PET-OMAD-S (machine-learned potential) gives gamma-CuI [F-43m] a mean linear expansion coefficient α at 300 K of 13.14 ×10⁻⁶ K⁻¹, a Grüneisen coefficient at a temperature of 300 K of 1.254, a Cp (300 K) of 49.30 J/(mol K) and an entropy at 298.15 K of 89.74 J/(mol K). As measured, it has a linear thermal expansion coefficient of 19.2 10⁻⁶/K, a heat capacity of 54.1 J/(mol K) (298 K) and a standard entropy of 97 J/(mol K) (cubic).

PBEsol, quasi-harmonic to first order, at constant pressure, with the electrons' part, if any predicts that TbCuO2 [R-3m] has a heat capacity at constant pressure at 300 K by PBEsol of 82.4 J/(mol K).

r2SCAN+rVV10, harmonic predicts that Rh3Te4 [C2/m, monoclinic] (element: Te) has a r2SCAN first phonon gap ω_top/ω_bottom (no gap = 1) of 1, a zero-point energy (ZPE) calculated with r2SCAN of 28.7 meV atom⁻¹, a harmonic vibrational entropy at 298 K from r2SCAN of 245.7 J/(mol K), an average vibrational frequency of Te (r2SCAN) of 146 cm^-1, a tellurium mean force constant ⟨F⟩ calculated with r2SCAN of 183 N/m and a single-axis r.m.s. atomic displacement √⟨u²⟩ of Te at T = 0 K (r2SCAN meta-GGA) of 0.0333 Å.

PBEsol, harmonic predicts that Pt3Au2Ga6Al4 [R-3m, rhombohedral] has an upper bound over lower bound of the lowest phononic bandgap from DFT-PBEsol (taken as 1 without a gap) of 1.1, a PBEsol zero-point energy of 29.7 meV atom⁻¹ and a PBEsol vibrational entropy S_vib at 298 K of 538 J/(mol K).